formula; symmetry; theory; result
Hg2GeO4; Fddd; r2SCAN; volume of the unit cell (Z = 8) 830.5 Å³
RuCo3Al4; #123; PET-OMat-S (machine-learned potential); unit cell volume (8 atoms) 97.08 Å³